Calculated properties

- Hf2FeMg in P4/mmm: PET-OMat-S (machine-learned potential) formation enthalpy -0.03 eV/atom